Formula & Space group & Case & Functional & Surface ionization potential (IP) [eV] \\
\hline
Nb$_{2}$P$_{4}$O$_{15}$ & P2$_{1}$, no. 4 & (001) facet, O termination above O, O, O and Nb, from the bulk band edges & r2SCAN & 8.86 \\
Ca$_{2}$Bi$_{2}$O$_{7}$ & Imma, no. 74 & (110) facet, a half layer of O termination above O and 2 O, from the bulk band edges & r2SCAN & 7.20 \\